{"compound": "Al2 N1 P1", "space_group": "#156", "system": "at 1.5 gigapascals", "method": "r²SCAN", "remark": "without LO-TO splitting", "maximum zone-center phonon frequency (no LO-TO splitting) [cm⁻¹]": 783}